Computed values

crystal & symmetry & functional & remark & excess enthalpy over a mechanical mixture of P3̄m1 Sc₆Sn₂S and P3̄m1 Sc₆Pb₂S [meV per atom] \\
\hline
Sc6SnPbS & P3m1 & SCAN & doubtful: it includes the strain energy of another functional's geometry & 0.429 \\